Crystal	Space group	Functional	Result
AlAuTi	F$\bar{4}$3m, cubic	PBEsol	volume of the unit cell 219.8 Å³; number of formula units Z 4
Ag$_{2}$CaMg	Fm$\bar{3}$m, cubic	PBE	volume of the unit cell (16 atoms) 356.0 Å³; volume per atom 22.25 Å³
CsCu$_{5}$S$_{3}$	Pmma, orthorhombic	r2SCAN+rVV10	volume of the unit cell 327.2 Å³; number of atoms in the cell 18
Sc2Mg3Hg3	R3m	r2SCAN	volume of the unit cell (hexagonal axes) 497.8 Å³; number of formula units Z 3
Hg$_{2}$MgSSe$_{2}$	Cmc2$_{1}$, orthorhombic	PBEsol	volume of the unit cell (Z = 4) 641.1 Å³
Fe$_{3}$NiP$_{4}$	Pm, monoclinic	LDA	volume of the unit cell (8 atoms) 87.43 Å³
Al$_{2}$AsSb	P$\bar{4}$m2, tetragonal	SCAN	volume of the unit cell 103.4 Å³; number of formula units Z 1
PtNiGe2	Pmn21	PBEsol	volume of the unit cell 117.7 Å³; number of formula units Z 2
Nb2N	I41/amd	MS-PBEl	volume of the unit cell 159.1 Å³; number of atoms in the cell 12
Ba$_{2}$CuIr	R3m, rhombohedral	LDA	volume of the unit cell (hexagonal axes) 386.0 Å³; number of formula units Z 3
Ba$_{2}$NbO$_{6}$Ti	I4$_{1}$/amd, tetragonal	r2SCAN	volume of the unit cell (80 atoms) 1063 Å³
GeSi	Fm$\bar{3}$m, cubic	PBE	volume of the unit cell 144.2 Å³; number of formula units Z 4